Formula, Space group, System, Functional, Remark, Defect formation energy with EF halfway between the VBM and CBM [eV]
In4Sn3O12 (indium tin oxide), "P1, triclinic", "indium-site zirconium (Zr_In), 1a site, fractional coordinates 0, 0, 0, growth limit where the defect forms most readily", r2SCAN with HSE06 band edges, "further charges may be stable; Its formation energy is below zero at every Fermi level, so either the crystal takes up this defect in bulk, or a competing phase that would limit it isn't listed", -1.83